When amorphous Sn73Al15Ga12 oxide is calculated with r2SCAN (remark: a learned potential made the glass), the total dielectric constant (electronic + ionic) is 14.711.

We ran r2SCAN on amorphous Ge₂₅Si₁₃Te₅₂Se₁₀ (remark: a learned potential made the glass) and found that its total dielectric constant (electronic + ionic) is 15.812.

When amorphous Ge₁₈Te₇₂Se₁₀ is calculated with r2SCAN (remark: a learned potential made the glass), the total dielectric constant (electronic + ionic) is 25.262.

We ran r2SCAN on amorphous 81SiO₂·11.9P₂O₅·7.1K₂O (remark: a learned potential made the glass) and found that its total dielectric constant (electronic + ionic) is 4.558.

We ran r2SCAN on amorphous Ge₂₅Si₃₉S₃₆ (remark: a learned potential made the glass) and found that its total dielectric constant (electronic + ionic) is 11.956.

We ran r2SCAN on amorphous 36Al₂O₃·45.6SiO₂·11Y₂O₃·7.4CaO (remark: a learned potential made the glass) and found that its total dielectric constant (electronic + ionic) is 8.65.

When amorphous Hf48Y33Si19 oxide is calculated with r2SCAN (remark: a learned potential made the glass), the total dielectric constant (electronic + ionic) is 15.691.

When amorphous 89.5HfO₂·10.5Al₂O₃ is calculated with r2SCAN (remark: a learned potential made the glass), the total dielectric constant (electronic + ionic) is 17.7.

We ran r2SCAN on amorphous Si52La31Ti17 oxide (remark: a learned potential made the glass) and found that its total dielectric constant (electronic + ionic) is 11.3.

We ran r2SCAN on amorphous Si31Ge12Te57 (remark: a learned potential made the glass) and found that its total dielectric constant (electronic + ionic) is 12.620.

We ran r2SCAN on amorphous 73.4SiO₂·17.7Li₂O·8.9Al₂O₃ (remark: a learned potential made the glass) and found that its total dielectric constant (electronic + ionic) is 5.529.

We ran r2SCAN on amorphous 66Ta₂O₅·21Y₂O₃·13Al₂O₃ (remark: a learned potential made the glass) and found that its total dielectric constant (electronic + ionic) is 17.516.